First-principles data

crystal; symmetry; system; method; remark; result
SnPd₂Y; P2₁/m, #11; -; r²SCAN; -; "modulus of rigidity 28.9 GPa; Young modulus 78.7 GPa; transverse contraction ratio 0.36; ρ_calc 8.93 g/cm³; incompressibility K 83.4 GPa; universal anisotropy 2.0"
monoclinic hafnium(IV) oxide; -; carbon–calcium complex (C(O)–Ca(Hf)); r²SCAN; "the host may rearrange around C_O–Ca_Hf(+4); the host may rearrange around C_O(+6); C_O(+6) may not be converged"; complex binding energy (isolated defects minus complex) for (C(O)-Ca(Hf))⁴⁺ from C(O)⁶⁺ + Ca(Hf)²⁻ 3.33 eV
Bi₂SnBa₂ (100); Cmc2₁, #36; 9.4 Å film; HSE; -; calculated band-gap energy 0.76 eV
Al₄ZnIr₅; P4/mmm, #123; -; r²SCAN; -; bulk modulus B0 248 GPa
TaNbVW; Pmmm; -; r²SCAN; -; "abs(CQ) for Nb 50.4 MHz; highest Nb NQR frequency 8.25 MHz; electric field gradient (EFG) Vzz at vanadium nuclei -0.89 ×10²¹ V/m²; asymmetry parameter η of the V EFG tensor 0.51; abs(CQ) for V 1.13 MHz; highest V NQR frequency 0.235 MHz"
orthorhombic MoCaO₃ (110); -; -; r²SCAN+U; -; ΔE_ads(NH₃) at a metal/metalloid cation site -1.42 eV
InAuCa; P6̄2m, #189; -; r²SCAN; -; N(EF) 0.54 per eV per atom
Al₂WTa; Pm, #6; -; r²SCAN; -; "interband contribution to ε2 at 3 eV 22; interband contribution to ε2 at 5 eV 12"
Os₃Pu₅; I4/mcm, #140; -; r²SCAN; -; "Pu-6d N(EF) per eV per Pu atom 0.39; Pu-5f N(EF) per eV per Pu atom 1.65; Os-5d N(EF) per eV per Os atom 0.60"
NiCoHfSi₃; R3m, #160; +0.5% biaxial strain in the (0001) plane; HSE; -; calculated band-gap energy 0.00 eV
ScAuSrTe₃; P2₁/m, #11; -; r²SCAN+rVV10; -; "mean Bader charge on strontium atoms 1.47 e; mean Bader charge on gold atoms -0.36 e; mean Bader charge on scandium atoms 1.70 e; mean Bader charge on tellurium atoms -0.94 e"
θ-Al2O3; C2/m; F on O's site next to Mg on Al's site; PBE0; -; "E(+/0) - E_VBM 0.53 eV; E(0/2−) - E_VBM 6.82 eV"